Calculated properties

AgLiSe (space group F-43m) was studied in DFT (PBEsol), where its lowest optical phonon at the zone centre (negative if imaginary) equals 125.0 cm⁻¹.
Within DFT (r2SCAN), Fe6NRh3 (space group R-3m) is found to have an electrons per atom (filled shells, Fe 3d) of 6.5, a band centre from the Fermi level (filled shells, Fe 3d) of -3.06 eV, an electrons per atom (filled shells, Rh 4d) of 8.4, a band centre from the Fermi level (filled shells, Rh 4d) of -2.61 eV, an electrons per atom (filled shells, N 2p) of 4.4 and a band centre from the Fermi level (filled shells, N 2p) of -6.35 eV.
Ga2MgSe2Te2 (space group C2) (biaxially strained by +2% in the (100) plane) was studied in DFT (r2SCAN), where its lowest optical phonon at the zone centre (negative if imaginary) equals 62.94 cm⁻¹, its mean electronic relative permittivity equals 6.701 and its long-wavelength refractive index (mean over directions) equals 2.589.
Within DFT (r2SCAN), INiO6Rh (space group P-31c) is found to have a mean electron effective mass of 1.90 electron masses.
P42/mnm MgF2(100)/R-3c Ba3W2O9(11-20) was studied in r²SCAN+rVV10, where its work of separation equals 0.492 J/m², its shortest distance across equals 2.03 Å and its interface dipole equals 2.23 eV.
silver sesquioxide (space group Fdd2) was studied in hybrid DFT (HSE06), where its lattice thermal conductivity along a at 300 K by the Boltzmann equation in HSE06 equals 42.55 W/(m K), its lattice thermal conductivity along b at 300 K by the Boltzmann equation in HSE06 equals 31.46 W/(m K), its lattice thermal conductivity along c at 300 K by the Boltzmann equation in HSE06 equals 16.50 W/(m K), its free path beyond which half of the heat is carried at 300 K by the Boltzmann equation in HSE06 equals 113.2 nm, its mean lattice thermal conductivity with one isotope of each element at 300 K by the Boltzmann equation in HSE06 equals 30.84 W/(m K) and its share of the heat-carrying phonons' scattering that is by four-phonon collisions at 300 K by the Boltzmann equation in HSE06 equals 5.1 %.
Within DFT (r2SCAN), Pt2Si/AlGaN2(0001) is found to have an interface energy of 1.63 J/m².
Within r²SCAN+SOC, Br2Cl4Cs2Sn (space group I4/mmm) is found to have a hole mass (harmonic mean over directions) of 1.714 m_e.
Ga2Hf2W (space group P4/mbm) was studied in DFT (r2SCAN), where its unscreened plasma energy of free electrons equals 4.27 eV, its least unscreened plasma energy over polarisations equals 3.92 eV, its lowest plasmon equals 18.44 eV, its sunlight absorbed by an opaque piece equals 49 %, its daylight through a 10 nm film equals 31 % and its width of hyperbolic range equals 0.00 eV.
Within r²SCAN+rVV10, Ba2GeN (space group Pnma) is found to have a bulk modulus of 39 GPa.
Sr on Ag's site in K2AgAs3Se6 (space group P21/c) was studied in r²SCAN+rVV10 with HSE06 band edges (remark: further charges may be stable), where its zero phonon line (hole capture at charge -1) equals 1.36 eV, its relaxation energy (hole capture at charge -1) equals 0.33 eV, its mean phonon energy (hole capture at charge -1) equals 15 meV, its lower bound on the Huang Rhys factor (hole capture at charge -1) equals 21.9, its classical barrier to nonradiative capture (hole capture at charge -1) equals 0.83 eV and its emission peak if radiative (hole capture at charge -1) equals 1.04 eV.
a-Sb0.53Te0.47 was studied in r²SCAN+rVV10 (remark: a learned potential made the glass; this method failed its lab check; its conductivities tend to be low), where its Allen-Feldman thermal conductivity at 300 K equals 0.162 W/(m K) and its thermal diffusivity at 300 K equals 0.139 mm²/s.
Within DFT (PBEsol), Cu5Ge (space group R32) is found to have a formation energy of -0.03 eV per atom.
AgCdCuSiTe4 (space group I-4) was studied in r²SCAN+SOC, where its valence split off energy equals 0.54 eV, its valence spin splitting equals 1 meV, its valence spin splitting coefficient α equals 0.19 eV Å, its conduction spin splitting equals 0.00 meV and its conduction spin splitting coefficient α equals 0.12 eV Å.
Y3MgIr2PdZn2 (space group Amm2) was studied in DFT (r2SCAN), where its plasma frequency equals 3.67 eV, its rms Fermi velocity equals 3.99 ×10⁵ m/s, its resistivity times mean free path equals 15.6 ×10⁻¹⁶ Ω m², its lowest plasma frequency equals 3.21 eV, its highest plasma frequency equals 4.23 eV and its resistivity times mean free path along best axis equals 11.7 ×10⁻¹⁶ Ω m².
Within DFT (r2SCAN), InMo2Ti (space group P4/nmm) is found to have a density of 8.24 g/cm³, an energy above competing phases of 115 meV/atom, a cohesive energy of 4.66 eV/atom and a states at Fermi level of 0.64 per eV per atom.
Within r²SCAN with HSE06 band edges, the Pd vacancy (V(Pd)) in B2O4Pd (space group I-42d) (4a site (0, 0, 0), most favorable growth conditions for the defect) (remark: further charges may be stable) is found to have a formation energy with Fermi level in mid gap of 2.15 eV.
Within DFT (r2SCAN), Cs2PbHfSe4 (space group P2/m) is found to have a bulk modulus of 37 GPa.
Pb substituting for Cu (site 2 of 3) in Cu2GaAlO4 (space group Imm2) (1 in 8) was studied in DFT (r2SCAN), where its lattice constant a equals 2.907 Å, its lattice constant b equals 23.37 Å, its lattice constant c equals 5.048 Å, its mean distance from the doped site to its 2 nearest neighbours equals 2.225 Å and its change in volume per atom equals 3.062 %.
Within r²SCAN+SOC, holes in Ba2Bi2OZn2 (space group P63/mmc) (remark: The undoped crystal's own electrons and holes change the coefficient by 10 μV/K or more up to 10¹⁸ per cm³ at 300 K, up to 10¹⁹ at 600 K and up to 10²⁰ at 900 K, and the second set's often at heavier doping and lower temperature too. Those values, of which some even have their sign reversed, hang on the gap, and on giving electrons and holes the same relaxation time. r2SCAN can close a real gap) is found to have a Seebeck coefficient at 600 K (doping 1e+19 per cm³) of 123 μV/K and a Seebeck coefficient at 600 K (doping 1e+20 per cm³) of 94 μV/K.
Co3O8Zn2 (space group P63mc) was studied in hybrid DFT (HSE06), where its sizes of the largest moments within atomic spheres (Co) equals 0.82 μB and its sizes of the largest moments within atomic spheres (O) equals 0.17 μB.
Within r²SCAN+rVV10, C8H12Cl2CuN6 (space group P21/c) is found to have an electrons per atom (filled shells, H 1s) of 0.7, a band centre from the valence band top (filled shells, H 1s) of -5.90 eV, an electrons per atom (filled shells, Cl 3p) of 5.6 and a band centre from the valence band top (filled shells, Cl 3p) of -1.56 eV.
Within hybrid DFT (HSE06), Nd2MgZnSb2O2 (space group P-4m2) is found to have a formation energy of -1.86 eV per atom.
Within DFT (r2SCAN), Cu2GeSTe2 (space group Imm2) (remark: without LO-TO splitting) is found to have a highest zone-center phonon frequency of 282 cm⁻¹.